Crystal & Symmetry & System & Method & Hole mobility calculated with full matrix elements [cm²/(V s)] \\
\hline
YAgS2 & P3m1 & carriers: holes & full matrix elements in PBEsol, on HSE06's bands & 13 \\
AlN & F$\bar{4}$3m, cubic & - & full matrix elements in PBEsol, on HSE06's bands & 26 \\
WZ AlAs & - & carriers: holes & full matrix elements in PBEsol, on HSE06's bands & 250 \\